Simulation summary

We ran r2SCAN+rVV10 on a-In2O3–ZnO (63.9 mol% In2O3, 36.1 mol% ZnO) (remark: a learned potential made the glass) and found that its vibrational entropy at 300 K is 2.74 k_B per atom and its zero-point energy is 58.9 meV/atom.
When Y2TaRh4Ge3 (space group P-4m2, tetragonal) is calculated with r2SCAN, the energy above hull is 41 meV/atom, the cohesive energy is 5.83 eV/atom, the states at Fermi level is 0.51 per eV per atom, the unenhanced Sommerfeld coefficient is 11.9 mJ/(mol K²), the density is 9.17 g/cm³ and the formation energy with spin-orbit coupling is -0.871 eV/atom.
When Li2Mg2Hf3N6 (space group R-3m) is calculated with r2SCAN, harmonic, at constant volume, the harmonic heat capacity at 298 K by r2SCAN is 239 J/(mol K).
When Au2TiAl (space group Fm-3m, cubic) (on the lattice of Zr2TiAl) is calculated with PBEsol+DMFT, the electronic heat capacity coefficient γ is 6.500 mJ/(mol K²).
When Y2Mg2Ge3 (space group C2/m, monoclinic) is calculated with r2SCAN, the energy above hull is 63 meV/atom, the cohesive energy is 3.98 eV/atom, the states at Fermi level is 0.36 per eV per atom, the unenhanced Sommerfeld coefficient is 5.95 mJ/(mol K²) and the density is 4.59 g/cm³.
When TiTaFeNi (space group F-43m, cubic) is calculated with PBEsol+DMFT, the electronic heat capacity coefficient γ is 14.316 mJ/(mol K²).
When indium manganite (MnInO3) (space group P6_3cm, hexagonal) is calculated with r2SCAN+U, the isochoric heat capacity (50 K) is 13.5 J/(mol K), the isochoric heat capacity (100 K) is 37.5 J/(mol K), the isochoric heat capacity (200 K) is 76.5 J/(mol K), the isochoric heat capacity (298 K) is 97.0 J/(mol K), the isochoric heat capacity (600 K) is 116.5 J/(mol K) and the isochoric heat capacity (1000 K) is 121.5 J/(mol K).
When InRuO4 (space group P2_1/c, monoclinic) is calculated with PET-OMat, harmonic, on a structure that the potential relaxed and DFT didn't, the ratio of the lowest phonon gap's upper edge to its lower (1 if there is no gap) by a learned potential is 1.03, the zero-point energy by a learned potential is 63.1 meV per atom and the vibrational entropy at 298 K by a learned potential is 119.4 J/(mol K).
When La3GaO6 (space group Cmc2_1, orthorhombic) is calculated with first-order quasi-harmonic phonons in HSE06 (with r2SCAN's k-mesh correction), the Reuss bulk modulus at 300 K by HSE06 is 114.8 GPa, the mean linear thermal expansion from 300 to 1000 K by HSE06 is 10.9 10⁻⁶/K, the mean linear thermal expansion at 300 K by HSE06 is 10.0 10⁻⁶/K, the mean Grüneisen parameter at 300 K by HSE06 is 1.63, the heat capacity at constant pressure at 300 K by HSE06 is 210 J/(mol K) and the thermal pressure coefficient at 300 K by HSE06 is 3.53 MPa/K.
We ran r2SCAN on Sr2Mg2Zn15 (space group R-3m, rhombohedral) and found that its energy above hull is 36 meV/atom, its cohesive energy is 1.72 eV/atom, its states at Fermi level is 0.37 per eV per atom, its unenhanced Sommerfeld coefficient is 16.5 mJ/(mol K²) and its density is 6.14 g/cm³.
When LaAlSi (space group I4_1md, tetragonal) is calculated with PBEsol, the lowest optical phonon at the zone centre (negative if imaginary) is 111.8 cm⁻¹, the mean linear thermal expansion coefficient at 300 K is 9.173 10⁻⁶/K, the thermal expansion coefficient across the c axis at 300 K is 10.42 10⁻⁶/K, the thermal expansion coefficient along the c axis at 300 K is 6.673 10⁻⁶/K, the mean Grüneisen parameter at 300 K is 1.386 and the heat capacity at constant pressure at 300 K is 68.13 J/(mol K).
We ran r2SCAN on RhAuSb4 (space group P21/c) and found that its energy above hull is 27 meV/atom, its cohesive energy is 3.46 eV/atom, its states at Fermi level is 0.20 per eV per atom, its unenhanced Sommerfeld coefficient is 2.88 mJ/(mol K²), its density is 9.29 g/cm³ and its formation energy with spin-orbit coupling is -0.292 eV/atom.
When Y6Al2O (space group Fm-3m, cubic) is calculated with r2SCAN, the isochoric heat capacity (50 K) is 76.5 J/(mol K), the isochoric heat capacity (100 K) is 151.2 J/(mol K), the isochoric heat capacity (200 K) is 198.9 J/(mol K), the isochoric heat capacity (298 K) is 212.4 J/(mol K), the isochoric heat capacity (600 K) is 221.4 J/(mol K) and the isochoric heat capacity (1000 K) is 223.2 J/(mol K).
When Li4CaYb2As2P2 (space group Immm, orthorhombic) is calculated with r2SCAN, the energy above hull is 46 meV/atom, the cohesive energy is 3.39 eV/atom, the states at Fermi level is 0.54 per eV per atom, the unenhanced Sommerfeld coefficient is 14.1 mJ/(mol K²), the density is 5.21 g/cm³ and the formation energy with spin-orbit coupling is -1.119 eV/atom.
When Fe2CoNiPd4P4 (space group I-42m) is calculated with PBEsol+DMFT, the electronic heat capacity coefficient γ is 11.52 mJ/(mol K²).
We ran PBEsol+DMFT on SrLaNi4 (space group F-43m, cubic) and found that its electronic heat capacity coefficient γ is 23.004 mJ/(mol K²).